DFT results

## half-Heusler ScPdBi (F-43m)
DFT-r2SCAN results
average on-site harmonic force constant for scandium: 97 N/m
average on-site harmonic force constant for palladium: 112 N/m
average on-site harmonic force constant for bismuth: 140 N/m